DFT results

Mn₂RhSe₄ (space group #12), uud state; r²SCAN (remark: doubtful); energy relative to the parallel start: -8.620 meV per Mn atom
MnRu₂As (space group #123), spin spiral, turn angle 120°; r²SCAN (remark: doubtful); energy relative to the parallel start: 93.30 meV per Mn atom